Simulation summary

When zirconium mononitride (space group P6$_{3}$/mmc) is calculated with DFT-r2SCAN, the unit cell volume is 98.24 Å³ and the number of atoms in the cell is 8.

We ran DFT-r2SCAN on Al2 Ga2 N7 Sc3 (space group I4mm) and found that its volume of the unit cell is 282.9 Å³ and its number of atoms in the cell is 28.

When NiAs-type PtSn (space group P6$_{3}$/mmc) is calculated with r2SCAN+D4, the unit cell volume is 80.44 Å³, the number of atoms in the cell is 4 and the volume per atom is 20.11 Å³.

When Be1 P4 Si2 Zn1 (space group Ama2) is calculated with PET-OMat-S (machine-learned potential), the cell volume is 581.3 Å³ and the number of formula units Z is 4.

When γ-CuBr (space group F-43m) is calculated with SCAN, the unit cell volume (Z = 4) is 179.4 Å³.

When SrB6 (space group Pm-3m) is calculated with LAK, the cell volume is 74.34 Å³ and the number of formula units Z is 1.

We ran SevenNet-l3i5 (machine-learned potential) on Mg1 O2 Zn1 (space group Pmc2$_{1}$) and found that its unit cell volume is 98.69 Å³ and its number of formula units Z is 2.

When Cu3 Na2 Se3 (space group Cmcm) is calculated with r2SCAN+rVV10, the conventional cell volume is 694.4 Å³, the number of atoms in the cell is 32 and the volume per atom is 21.70 Å³.

When Cd2HgZnS4 (space group Amm2) is calculated with DFT-PBEsol, the unit cell volume (16 atoms) is 375.8 Å³ and the volume per atom is 23.49 Å³.

When Tl3V5O14 (space group P31m) is calculated with PBE+U, the volume of the conventional unit cell is 370.9 Å³ and the number of atoms in the cell is 22.

We ran PET-MAD-S 1.6 (machine-learned potential) on Ge1 Hg1 Sc1 (space group F$\bar{4}$3m) and found that its volume of the unit cell is 268.7 Å³ and its number of formula units Z is 4.

When hexagonal diamond (carbon) is calculated with AM05, the unit cell volume is 22.87 Å³ and the number of atoms in the cell is 4.

We ran DFT-r2SCAN on Na3 Os5 Pb2 (space group P2$_{1}$/c) and found that its conventional cell volume (Z = 8) is 1787 Å³.

We ran DFT-r2SCAN on T2-MgAl$_{2}$C$_{2}$ and found that its unit cell volume is 56.95 Å³, its number of atoms in the cell is 5 and its volume per atom is 11.39 Å³.

When CoPd (space group C2/m) is calculated with DFT-r2SCAN, the volume of the unit cell (Z = 4) is 105.1 Å³ and the volume per atom is 13.13 Å³.

We ran r2SCAN+D3(BJ) on S1 Se1 Si1 (space group Cmmm) and found that its unit cell volume is 297.0 Å³, its number of atoms in the cell is 12 and its volume per atom is 24.75 Å³.